Calculated properties

La₂Ni₂Pt₅In (P4/mbm) / r2SCAN / DOS at E_F with SOC 0.73 per eV per atom
ZrTaSn (P4/nmm) / r2SCAN / DOS at E_F with SOC 0.46 per eV per atom
TaRu7 (P-6m2) / r2SCAN / DOS at E_F with SOC 1.01 per eV per atom / cohesive energy with SOC 6.38 eV/atom
Sc₆PTe₃S₂ (C2/m) / r2SCAN / DOS at E_F with SOC 0.41 per eV per atom
Ca6PtAg (Amm2) / r2SCAN / DOS at E_F with SOC 0.70 per eV per atom
Ni2AuIn4 (R-3m) / r2SCAN / DOS at E_F with SOC 0.45 per eV per atom
V₂WOs (Fm3̄m) / r2SCAN / DOS at E_F with SOC 0.36 per eV per atom / cohesive energy with SOC 6.47 eV/atom
Sc₈Ge₃PTe₄ (R3̄m) / r2SCAN / DOS at E_F with SOC 0.22 per eV per atom
Y₄GeSbTe₂ (P2/m) / r2SCAN+rVV10 / DOS at E_F with SOC 0.25 per eV per atom
TaPtB (Cmcm) / r2SCAN / DOS at E_F with SOC 0.30 per eV per atom / cohesive energy with SOC 7.06 eV/atom
La2AuGe (P21/m) / r2SCAN / DOS at E_F with SOC 0.75 per eV per atom
Ra₃Mg₂Sb₄ (C2/m) / r2SCAN+rVV10 / DOS at E_F with SOC 0.08 per eV per atom
Pd₂AuSi₄ (R3̄m) / r2SCAN / DOS at E_F with SOC 0.26 per eV per atom
BaIrAs₂ (Cmcm) / r2SCAN / DOS at E_F with SOC 0.35 per eV per atom
Ni2SnSe3 (R-3m) / r2SCAN+rVV10 / DOS at E_F with SOC 0.42 per eV per atom
YSn₃ (I4/mmm) / r2SCAN / DOS at E_F with SOC 0.57 per eV per atom
Nb3Te2 (P21/m) / r2SCAN / DOS at E_F with SOC 0.55 per eV per atom
HfTaCo (Fmmm) / r2SCAN / DOS at E_F with SOC 0.74 per eV per atom / cohesive energy with SOC 6.24 eV/atom
TaNbSi (Fmmm) / r2SCAN / DOS at E_F with SOC 0.45 per eV per atom / cohesive energy with SOC 6.80 eV/atom
W13Mn3 (Amm2) / r2SCAN / DOS at E_F with SOC 0.49 per eV per atom / cohesive energy with SOC 6.66 eV/atom
La₂Pt₂Au (P4/mbm) / r2SCAN / DOS at E_F with SOC 0.64 per eV per atom
MnPu₂N₂Te₂ (C2/m) / r2SCAN / DOS at E_F with SOC 0.33 per eV per atom
Hf₂TiPtN (P4/mmm) / r2SCAN / DOS at E_F with SOC 0.52 per eV per atom / cohesive energy with SOC 6.61 eV/atom
YAu₆Si₂ (P4/mmm) / r2SCAN / DOS at E_F with SOC 0.31 per eV per atom